According to r2SCAN+D3(BJ)-ATM, a neutral As vacancy in SrAsH (space group P21/m) (48-atom cell, from the pure elements) (remark: doubtful) has a formation energy of 2.2 eV. At the DFT-r2SCAN level, a neutral O vacancy (V_{O}) in Bi2(SeO3)3 (bismuth(III) selenite) (space group P2_1/c) (lattice site 4e, (x, y, z) = (0.41, 0.56, 0.34), at the O-rich chemical potential) shows a formation energy of 2.2 eV. According to DFT-PBEsol, neutral antisite Ca on the Sr sublattice (Ca_{Sr}) in SrCaHgP2 (space group Cmc2_1) (relative to the pure elements, supercell of 30 atoms) has a formation energy of 0.2 eV. At the DFT-PBEsol level, a neutral Ga vacancy (V_{Ga}) (site 5 of 6) in InGa6As7 (space group Cm) (relative to the pure elements, supercell of 42 atoms) (remark: doubtful: it relaxed to a cell whose proportions differ from the given one's by over 8%) shows a formation energy of 3.1 eV. According to DFT-r2SCAN, a neutral O vacancy (V_{O}) in pyrochlore Lu2Ru2O7 (O-rich growth conditions) has a formation energy of 3.9 eV. According to DFT-r2SCAN, a neutral Ti vacancy (V_{Ti}) in Ti6C5 (space group C2/m) (Ti-rich chemical potentials, position 8j, (x, y, z) = (0.24, 0.18, 0.25)) has a formation energy of 6.9 eV. According to MACE-MPA-0 (machine-learned potential), neutral antisite Nb on the Zn sublattice (Nb_{Zn}) in NbPd6Zn (space group P4/mmm) (relative to the pure elements, supercell of 32 atoms) has a formation energy of 0.1 eV. According to r2SCAN+rVV10, a neutral Te-on-Se antisite (site 3 of 3) in ZnInGaSe3Te (space group P1) (35-atom cell, from the pure elements) has a formation energy of 0.6 eV. According to PET-OMat-S (machine-learned potential), a neutral Cl vacancy (V_{Cl}) (2-fold site) in K2NaMnCl6 (space group I4/m) (relative to the pure elements, supercell of 30 atoms) has a formation energy of 1.4 eV. At the DFT-r2SCAN level, a neutral Fe vacancy in D019 Fe3Sn (space group P63/mmc) (Fe-rich) shows a formation energy of 0.8 eV. According to DFT-r2SCAN, a neutral S vacancy (Vac_{S}) (site 6 of 7) in W3VS7Se (space group P3m1) (relative to the pure elements, supercell of 36 atoms) (remark: doubtful: it includes the strain energy of another functional's geometry) has a formation energy of 3.2 eV. At the MACE-MPA-0 (machine-learned potential) level, a neutral Ti vacancy (V_{Ti}) in Ti2N (dititanium nitride) (space group P-3m1) (27-atom supercell, N-rich conditions) shows a formation energy of 1.6 eV. According to MACE-MPA-0 (machine-learned potential), a neutral N vacancy (V_{N}) (next to 1 Cr and 5 Nb) in Nb2CrRuN2 (space group P4mm) (relative to the pure elements, supercell of 24 atoms) has a formation energy of 2.1 eV. At the r2SCAN+rVV10 level, a neutral Ag vacancy (V_{Ag}) in AgCuO2 (space group P6_3/mmc) (relative to the pure elements, supercell of 32 atoms) (remark: doubtful: it includes the strain energy of another functional's geometry) shows a formation energy of 1.7 eV. According to r2SCAN+rVV10, a neutral Pa vacancy (V_{Pa}) in Pb3Pa2Se8 (space group C2/m) (Pa-rich growth conditions) has a formation energy of 6.2 eV. According to r2SCAN+rVV10, a neutral Ge vacancy (V_{Ge}) in In2GeS (space group I-42d) (Ge-rich growth conditions) has a formation energy of 2.1 eV.